Al3CaCuGe2La2 (No. 38) by r²SCAN -> unit cell volume 395.3 Å³, number of formula units Z 2
chromium diarsenide (CrAs2) (No. 187) by r²SCAN -> unit cell volume 51.41 Å³, number of atoms in the cell 3
TiRuCN (P-3m1) by GGA-PBEsol -> unit cell volume (Z = 2) 78.42 Å³, volume per atom 9.803 Å³
CuPtRh2 (No. 119) by r2SCAN+SOC -> unit cell volume 108.9 Å³, number of formula units Z 2
calcium selenite (CaSeO3) (No. 11) by r²SCAN -> unit cell volume (10 atoms) 138.0 Å³
CoLi2O6Si2 (No. 43) by r2SCAN+U -> unit cell volume (Z = 8) 989.1 Å³
CuIrNb2Ti2 (No. 123) by GGA-PBEsol -> unit cell volume (6 atoms) 92.74 Å³
AlAs2B (No. 187) by PBE+D3(BJ) -> unit cell volume 84.14 Å³, number of atoms in the cell 4, volume per atom 21.04 Å³
In3SeS3 (R-3m) by r2SCAN+rVV10 -> unit cell volume (hexagonal axes) 1007 Å³, number of atoms in the cell 42
Hf2Ru (No. 123) by PET-OMAD-S (machine-learned potential) -> unit cell volume (Z = 2) 108.8 Å³, volume per atom 18.14 Å³
CrNb3Te6 (No. 182) by r2SCAN+rVV10 -> unit cell volume 495.2 Å³, number of atoms in the cell 20
Mg2Cd3SSe4 (Imm2) by GGA-PBEsol -> unit cell volume 533.3 Å³, number of atoms in the cell 20
OSr2Te (No. 129) by GGA-PBEsol -> unit cell volume 211.9 Å³, number of formula units Z 2, volume per atom 26.49 Å³
Ra2LaCu2CoO7 (Pmmm) by r2SCAN+U -> unit cell volume (Z = 1) 188.2 Å³
Te4Ti5 (No. 87) by GGA-PBEsol -> unit cell volume 371.6 Å³, number of formula units Z 2, volume per atom 20.64 Å³
Bi2BrO4Y (No. 123) by GGA-PBEsol -> unit cell volume 135.7 Å³, number of formula units Z 1